DFT results

Bi3Se3O2 in I4/mmm by SevenNet-0+D3(BJ) (machine-learned potential) (remark: without LO-TO splitting) → top optical phonon 402 cm-1
Sb2SSeTe in C2/m, monoclinic, two-dimensional crystal, 1-layer by rVV10 → surface electron affinity 4.8 eV
GaP, oxygen–cadmium complex (O_P–Cd_Ga) by r2SCAN meta-GGA → binding energy (positive if they attract) (Cd_Ga(-1) + O_P(+1) → Cd_Ga–O_P(0)) 1.14 eV, binding energy (positive if they attract) (Cd_Ga(-1) + O_P(-1) → Cd_Ga–O_P(-2)) 0.28 eV
SrPdF6 in R-3, rhombohedral by r2SCAN meta-GGA → field gradient Vzz (Sr) 0.24 ×10²¹ V/m², field gradient's asymmetry (Sr) 0.00, quadrupole coupling size (Sr) 1.78 MHz, highest NQR line (Sr) 0.296 MHz, field gradient Vzz (F) 21.3 ×10²¹ V/m², field gradient's asymmetry (F) 0.21
LaIr2Si2 in I4/mmm, (105) surface by r2SCAN+rVV10 → work function 3.6 eV
CuAlTe2 in Pm, monoclinic, pressure: 2 GPa by MS1 → computed band gap 0.7 eV; vs experiment: CuAlTe2 (I-42d) at ambient pressure: band gap 2.06 eV (approximate)
BaZn2(BO3)2 in P212121, at 300 K by r2SCAN meta-GGA → isochoric heat capacity 2.22 MJ/(m³ K)
HfNb3C4 in Cmmm, orthorhombic by r2SCAN meta-GGA → energy of formation -0.8 eV/atom